Computed values

We ran PET-OMat-S (machine-learned potential) on As2Cd2PbSb2Sn (P1) and found that its unit cell volume is 268.9 Å³ and its number of atoms in the cell is 8. We ran DFT-r2SCAN on Be4MnSe5 (I-4) and found that its unit cell volume (Z = 2) is 373.0 Å³.